Computed values

AgGaSi2P4(2 1 1) surface (space group I-42m) / r2SCAN+rVV10 / γ_surf 0.9 J/m^2
Ni3Cu5In4(10-10) surface (space group P-3m1), 3.7 Å thick film / r2SCAN+rVV10 / γ_surf 1.5 J/m^2
Ba2Sn(11-22) surface (space group P6_3/mmc) / r2SCAN meta-GGA (remark: perhaps lowered by a distortion) / γ_surf 0.5 J/m^2
antiperovskite La3AlN(1 1 0) surface (space group Pm-3m) / r2SCAN+rVV10 / γ_surf 1.1 J/m^2
wurtzite HgS(10-12) surface / GGA-PBEsol / γ_surf 0.3 J/m^2
Cs2Li3GaO4(0 0 1) surface (space group Ibam) / r2SCAN meta-GGA (remark: may be polar) / γ_surf 1.5 J/m^2
Ra2GeO4 (space group Pnma), (010) surface / r2SCAN meta-GGA / γ_surf 0.7 J/m^2
La4AgCu3O4Se4(1 1 3) surface (space group P-42m) / r2SCAN meta-GGA / γ_surf 0.7 J/m^2
GdNbO4(0 0 1) surface (space group I4_1/a), top layer 2 O, then GdNb / r2SCAN meta-GGA / γ_surf 1.0 J/m^2
zinc blende MgS(1 1 0) surface, top layer MgS, then MgS / r2SCAN meta-GGA / γ_surf 0.7 J/m^2
ZrCd (space group P4/nmm), (110) surface, 8.7 Å film / PET-OMAD-S (machine-learned potential) / γ_surf 1.4 J/m^2
La2UTc2(0 2 1) surface (space group C2/c) / r2SCAN+rVV10 / γ_surf 1.2 J/m^2
CuPt2S4 (space group P2/m), (001) surface, ending in half a plane of Pt over Cu / r2SCAN meta-GGA / γ_surf 0.7 J/m^2
SrNd3Os4Si12 (space group Imm2), (210) surface / r2SCAN meta-GGA / γ_surf 1.4 J/m^2
MgGa2F6 (space group C2/c), (31-1) surface, ending in F over 2 F / r2SCAN meta-GGA / γ_surf 0.3 J/m^2
LaSiO3F(11-21) surface (space group P-62c) / r2SCAN meta-GGA (remark: perhaps lowered by a distortion) / γ_surf 1.2 J/m^2
La3NiInS7(10-10) surface (space group P6_3), top layer S, then S and La / r2SCAN meta-GGA / γ_surf 0.6 J/m^2
Ag18ZnN6Se5O18(1 0 0) surface (space group P1) / r2SCAN meta-GGA / γ_surf 0.5 J/m^2
erlichmanite (OsS2), (1 1 1) slab, top layer 3 S, then S / r2SCAN meta-GGA / γ_surf 1.8 J/m^2
Ba2SrThTe7(1 0 0) surface (space group Imm2) / r2SCAN+rVV10 / γ_surf 0.4 J/m^2
LaZn10Al(3 1 0) surface (space group I4_1/amd) / r2SCAN meta-GGA / γ_surf 1.1 J/m^2
Sc2NbC3(0 0 1) surface (space group Immm) / r2SCAN meta-GGA / γ_surf 1.5 J/m^2
InTe (space group Fm-3m), (100) surface / r2SCAN+rVV10 / γ_surf 0.4 J/m^2
LaPtGe2(0 1 0) surface (space group Immm) / r2SCAN meta-GGA / γ_surf 1.1 J/m^2